DFT results

With r²SCAN, we obtain for monoclinic LiLaO$_2$ (P2$_1$/c, No. 14) a formation energy per atom of -3.0 eV atom⁻¹. Calculations on AlSiCN (P3m1) with r2SCAN+rVV10 yield a formation energy per atom of -1.0 eV atom⁻¹. With r²SCAN, we obtain for orthorhombic Ag$_7$SeS$_2$F$_2$ (Imm2, No. 44) an Ag 4d electron count per atom (filled states) of 9.8, a centroid of the occupied Ag 4d PDOS (E$_F$ = 0) of -3.25 eV, a Se 4p electron count per atom (filled states) of 4.8, a centroid of the occupied Se 4p PDOS (E$_F$ = 0) of -2.63 eV, a S 3p electron count per atom (filled states) of 4.8 and a centroid of the occupied S 3p PDOS (E$_F$ = 0) of -3.25 eV. With r²SCAN, we obtain for rhombohedral LaY$_3$Al$_8$ (R3m, No. 160) a product of resistivity and electron mean free path along the least favourable axis of 23.4 ×10⁻¹⁶ Ω m². Calculations on C on O's site next to a vacancy of O in monoclinic ZrO2 (P21/c) with r²SCAN yield an energy of the lowest-lying structure found with net charge 0 and pair distance 4.75 Å, referenced to the closest pair of 1.02 eV and an energy of the lowest-lying structure found with net charge 0 and pair distance 4.85 Å, referenced to the closest pair of 1.16 eV. Calculations on MnAlO3 (P-1) with r2SCAN+U yield a formation energy per atom of -2.7 eV atom⁻¹. Calculations on rhombohedral Zn$_3$In$_2$O$_6$ (R3m, No. 160) (-1.5% biaxial strain in the (0001) plane) with HSE yield a computed band-gap energy of 2.3 eV. In the lab, unstrained Zn3In2O6 (lamellar, wurtzite-type ZnO slabs interspersed with InO3 lamella, R-3m) shows a band gap of 2.6 eV. Calculations on the (110) surface of LaOH (F-43m) (9.9 Å film) with LDA (remark: doubtful: it includes the strain energy of another functional's geometry) yield a surface energy σ of 1.0 J m-2. Calculations on a vacancy on the oxygen sublattice in ferroelectric BaAl$_2$O$_4$ (site 6c at 0.18 0.68 0.74) with r2SCAN with HSE06 band edges (remark: further charges may be stable) yield a zero-phonon line (ZPL) for hole capture at q = 0 of 3.04 eV, a reorganisation energy λ for hole capture by a centre of charge 0 of 1.44 eV, a mean phonon energy ħω for hole capture at q = 0 of 63 meV, a lower bound on the HR factor for hole capture at charge 0 of 23.0, a classical barrier for nonradiative hole capture in charge state 0 of 0.44 eV and a photoluminescence peak energy for radiative recombination of a valence-band hole with the defect in charge state 0 of 1.60 eV. With r2SCAN+U, we obtain for rhombohedral MgMn$_2$(BO$_3$)$_2$ (R$\bar{3}$, No. 148) a per-axis rms displacement of Mg atoms from equilibrium at 298 K of 0.075 angstrom, a per-axis rms displacement of Mn atoms from equilibrium at 298 K of 0.085 angstrom, a per-axis rms displacement of B atoms from equilibrium at 298 K of 0.074 angstrom and a per-axis rms displacement of O atoms from equilibrium at 298 K of 0.084 angstrom. Calculations on Y2SiCl2 (R-3m) with HSE06+D3 yield a cell volume per atom of 25 Å3/atom. Calculations on tetragonal TiH$_2$ with r²SCAN yield an unscreened free-carrier plasma energy ħω_p of 3.27 eV, a minimum unscreened plasma energy over polarizations of 3.20 eV, a lowest plasmon frequency of 8.46 eV, a negative of the ratio of the real to the imaginary part of the permittivity at 633 nm of 0.17, a total solar absorptance of an opaque surface of 43 % and a T$_{vis}$ of a 10 nm film of 28 %. With r²SCAN, we obtain for a manganese-for-iron substitution in cubic Sr$_2$FeNiO$_6$ (Fm$\bar{3}$m, No. 225) (1 in 4) (remark: doubtful) a substitution energy of -1.2 eV. Calculations on monoclinic CuPt$_2$S$_4$ (P2/m, No. 10) (temperature: 300) with Boltzmann equation in r2SCAN yield a mean κ$_{lat}$ at T = 300 K obtained by solving the phonon Boltzmann equation with r2SCAN force constants of 10.20 W m-1 K-1, a lattice thermal conductivity along the least conductive direction at 300 K (BTE, r2SCAN) of 8.04 W m-1 K-1, a ratio of largest to smallest principal lattice thermal conductivity at 300 K from the phonon Boltzmann equation at the r²SCAN level of 1.46, a mean phonon Γ/ω at 300 K (r2SCAN BTE) of 1.10 % and a fractional contribution of intermode tunnelling to κ$_{ph}$ at T = 300 K from the phonon Boltzmann equation in r2SCAN of 2.00 %. With r²SCAN, we obtain for trigonal SrBeAsH (P3m1, No. 156) an electric field gradient V$_{zz}$ at Sr of 2.08 ×10²¹ V/m², an asymmetry parameter of the electric field gradient at Sr of 0.00, a Sr NQCC (absolute value) of 15.3 MHz, a highest-frequency Sr NQR line of 2.56 MHz, an electric field gradient V$_{zz}$ at Be of -0.118 ×10²¹ V/m² and an asymmetry parameter of the electric field gradient at Be of 0.00. With rSCAN, we obtain for rhombohedral YBO$_3$ (R$\bar{3}$c, No. 167) an electron effective mass of 1.13 m₀. With r²SCAN, we obtain for monoclinic NiAl (C2/m, No. 12) a R at λ = 450 nm of 39 %, a R at λ = 550 nm of 50 %, a R at λ = 633 nm of 56 % and a R at λ = 650 nm of 57 %. With B3LYP, we obtain for α-AgGaO2 (R-3m) (-3% uniaxial strain along [0001]) a computed band-gap energy of 2.6 eV. Experimentally, unstrained AgGaO2 (α, delafossite, R-3m) has a band gap of 2.38 eV. With HSE, we obtain for triclinic NiGa(BO$_3$)$_2$ (P$\bar{1}$, No. 2) a computed band-gap energy of 2.1 eV. With r²SCAN, we obtain for tetragonal LaAu$_3$In$_4$ (P4/mmm, No. 123) an average Bader volume per La atom of 24.4 Å3, an average Bader volume per Au atom of 26.9 Å3 and an average Bader volume per In atom of 21.4 Å3. Calculations on orthorhombic NbIrSi (Pnma, No. 62) with HSE yield a computed E$_g$^SOC of 0.00 eV. With HSE, we obtain for tetragonal ZnMnSe$_2$ (P$\bar{4}$m2, No. 115) a maximum local magnetic moment of 4.38 Bohr magnetons, a μ_0M_s of 0.00 T and a ferromagnetic stabilization energy relative to the lowest competing magnetic order of -54 meV per magnetic atom. With r2SCAN+rVV10, we obtain for monoclinic Y$_2$BiGaS$_6$ (P2$_1$/m, No. 11) a hole effective mass along b of 1.1 m₀, a hole effective mass at 10° from the c* axis of 2.0 m₀ and a hole effective mass at 10 degrees from the crystallographic a direction of 4.0 m₀. Calculations on monoclinic Rb(H$_2$SO$_4$)(HSO$_4$) (P2$_1$/c, No. 14) with r²SCAN yield a C$_{44}$ of 5.4 GPa, a C$_{55}$ of 6.2 GPa, a C$_{66}$ of 9.1 GPa, a C$_{15}$ of -2.0 GPa, a C$_{25}$ of -1.5 GPa and a C$_{35}$ of 0.1 GPa. Calculations on monoclinic CsAlF$_4$·2H$_2$O (C2/c, No. 15) with r2SCAN shifted to the HSE06 gap yield a direct absorption edge (α = 1 μm⁻¹) of 9.21 eV, a computed absorption onset energy minus bandgap of 0.57 eV, a direct absorption edge (α = 10 μm⁻¹) of 9.79 eV, an absorption coefficient at 589 nm from direct transitions of 0.00 per μm and a limiting efficiency of a 0.5-micrometre-thick solar cell based on the direct absorption spectrum of 0.0 %. With r²SCAN, we obtain for orthorhombic Mn$_6$Co$_5$Ir (Immm, No. 71) an average partial charge on manganese by Bader partitioning of 0.56 e, an average partial charge on cobalt by Bader partitioning of -0.40 e and an average partial charge on iridium by Bader partitioning of -1.33 e. With r²SCAN, we obtain for KAlAs2O7 (P-1) a C$_{11}$ of 141 GPa, a C$_{12}$ of 45.7 GPa, a C$_{13}$ of 15.2 GPa, a C$_{22}$ of 144 GPa, a C$_{23}$ of 25.2 GPa and a C$_{33}$ of 107 GPa. With rev-vdW-DF2, we obtain for monoclinic TaCOF$_7$ (Cm, No. 8) a net spin moment of 0.0 μB/atom. With HSE, we obtain for a magnesium-for-hafnium substitution next to a hydrogen interstitial in ferroelectric orthorhombic HfO$_2$ an association energy (isolated defects minus complex) for E$_F$ = E$_v$ + E$_g$/2 of 0.87 eV and an association energy (isolated defects minus complex) for n-type limit, E$_F$ = E$_c$ of -0.06 eV. With r²SCAN, we obtain for rhombohedral Zr$_2$Ir$_3$In$_2$ (R$\bar{3}$m, No. 166) an unscreened free-carrier plasma energy ħω_p of 3.71 eV, a minimum unscreened plasma energy over polarizations of 3.47 eV, a lowest plasmon frequency of 13.06 eV, a total solar absorptance of an opaque surface of 50 %, a T$_{vis}$ of a 10 nm film of 26 % and a spectral width of the hyperbolic regime of 0.00 eV. Calculations on BiWSbO6 (C2) with r²SCAN (remark: signs depend on the cell's orientation) yield a piezoelectric stress constant (e$_{34}$) of -2.73 C/m2 and a piezoelectric stress constant (e$_{36}$) of 0.12 C/m2. With r2SCAN with HSE06 band edges, we obtain for the PdCu/AlGaAs$_2$(001) contact (remark: this method failed its lab check) an n-type Schottky barrier height of 0.93 eV and a p-type Schottky barrier height of 0.81 eV.